Computed values

## ZnNiGeO4 in P4_122
r2SCAN+U shifted to the HSE06 gap results
onset of direct absorption at 1 per μm: 4.41 eV
calculated onset above band gap: 0.71 eV
onset of direct absorption at 10 per μm: 5.24 eV
direct absorption at 589 nm: 0.00 per μm
efficiency of an ideal solar cell 0.5 μm thick by direct absorption: 0.0 %

## Na2TlNpBr6 in R3
r2SCAN+rVV10 shifted to the HSE06 gap results
onset of direct absorption at 1 per μm: 4.83 eV
calculated onset above band gap: 1.05 eV
onset of direct absorption at 10 per μm: 4.94 eV
direct absorption at 589 nm: 0.00 per μm
efficiency of an ideal solar cell 0.5 μm thick by direct absorption: 0.1 %

## Dy2HgO4 in C2/m
r2SCAN shifted to the HSE06 gap results
remark: 4f levels left out
onset of direct absorption at 1 per μm: 3.91 eV
calculated onset above band gap: 0.23 eV
onset of direct absorption at 10 per μm: 4.52 eV
direct absorption at 589 nm: 0.00 per μm
efficiency of an ideal solar cell 0.5 μm thick by direct absorption: 0.1 %

## LiCaMnCl5 in C2/c
r2SCAN+U+rVV10 shifted to the HSE06 gap results
onset of direct absorption at 1 per μm: 6.09 eV
calculated onset above band gap: 0.15 eV
onset of direct absorption at 10 per μm: 6.73 eV
direct absorption at 589 nm: 0.00 per μm
efficiency of an ideal solar cell 0.5 μm thick by direct absorption: 0.0 %

## RbBi2Br7 in P-1
r2SCAN+rVV10 shifted to the HSE06 gap results
onset of direct absorption at 1 per μm: 3.77 eV
calculated onset above band gap: 0.07 eV
onset of direct absorption at 10 per μm: 3.84 eV
direct absorption at 589 nm: 0.00 per μm
efficiency of an ideal solar cell 0.5 μm thick by direct absorption: 0.4 %

## KS2AtO8 in C2/m
r2SCAN shifted to the HSE06 gap results
onset of direct absorption at 1 per μm: 4.48 eV
calculated onset above band gap: 0.57 eV
onset of direct absorption at 10 per μm: 4.61 eV
direct absorption at 589 nm: 0.00 per μm
efficiency of an ideal solar cell 0.5 μm thick by direct absorption: 0.0 %

## TlMgNpBr6 in P-31c
r2SCAN+rVV10 shifted to the HSE06 gap results
onset of direct absorption at 1 per μm: 4.70 eV
calculated onset above band gap: 0.91 eV
onset of direct absorption at 10 per μm: 4.86 eV
direct absorption at 589 nm: 0.00 per μm
efficiency of an ideal solar cell 0.5 μm thick by direct absorption: 0.0 %

## KCaNdCl6 in P-31c
r2SCAN+rVV10 shifted to the HSE06 gap results
remark: 4f levels left out
onset of direct absorption at 1 per μm: 6.52 eV
calculated onset above band gap: 0.10 eV
onset of direct absorption at 10 per μm: 6.63 eV
direct absorption at 589 nm: 0.00 per μm
efficiency of an ideal solar cell 0.5 μm thick by direct absorption: 0.0 %

## Mn(BF4)2 in C2/m
r2SCAN+U+rVV10 shifted to the HSE06 gap results
onset of direct absorption at 1 per μm: 9.21 eV
calculated onset above band gap: 1.94 eV
onset of direct absorption at 10 per μm: 9.97 eV
direct absorption at 589 nm: 0.00 per μm
efficiency of an ideal solar cell 0.5 μm thick by direct absorption: 0.0 %

## Li4MnTiO6 in C2
r2SCAN+U shifted to the HSE06 gap results
onset of direct absorption at 1 per μm: 4.33 eV
calculated onset above band gap: 0.25 eV
onset of direct absorption at 10 per μm: 4.44 eV
direct absorption at 589 nm: 0.00 per μm
efficiency of an ideal solar cell 0.5 μm thick by direct absorption: 0.0 %

## SrS3O10 in P2_1/c
r2SCAN shifted to the HSE06 gap results
onset of direct absorption at 1 per μm: 7.75 eV
calculated onset above band gap: 0.53 eV
onset of direct absorption at 10 per μm: 8.57 eV
direct absorption at 589 nm: 0.00 per μm
efficiency of an ideal solar cell 0.5 μm thick by direct absorption: 0.0 %

## TlBaSBr in R3m
r2SCAN+rVV10 shifted to the HSE06 gap results
onset of direct absorption at 1 per μm: 3.68 eV
calculated onset above band gap: 0.25 eV
onset of direct absorption at 10 per μm: 3.95 eV
direct absorption at 589 nm: 0.00 per μm
efficiency of an ideal solar cell 0.5 μm thick by direct absorption: 0.9 %

## Na3BiCl6 in R-3
r2SCAN+rVV10 shifted to the HSE06 gap results
onset of direct absorption at 1 per μm: 5.17 eV
calculated onset above band gap: 0.23 eV
onset of direct absorption at 10 per μm: 5.17 eV
direct absorption at 589 nm: 0.00 per μm
efficiency of an ideal solar cell 0.5 μm thick by direct absorption: 0.0 %

## Cs3MnH5 in I4/mcm
r2SCAN shifted to the HSE06 gap results
onset of direct absorption at 1 per μm: 3.85 eV
calculated onset above band gap: 0.42 eV
onset of direct absorption at 10 per μm: 4.01 eV
direct absorption at 589 nm: 0.00 per μm
efficiency of an ideal solar cell 0.5 μm thick by direct absorption: 0.6 %

## CaBiSbO6 in P-31c
r2SCAN shifted to the HSE06 gap results
onset of direct absorption at 1 per μm: 3.63 eV
calculated onset above band gap: 0.36 eV
onset of direct absorption at 10 per μm: 4.31 eV
direct absorption at 589 nm: 0.00 per μm
efficiency of an ideal solar cell 0.5 μm thick by direct absorption: 0.7 %

## C6H18B3Cl6N3Si3 in R3c
r2SCAN+rVV10 shifted to the HSE06 gap results
onset of direct absorption at 1 per μm: 6.76 eV
calculated onset above band gap: 0.04 eV
onset of direct absorption at 10 per μm: 6.81 eV
direct absorption at 589 nm: 0.00 per μm
efficiency of an ideal solar cell 0.5 μm thick by direct absorption: 0.0 %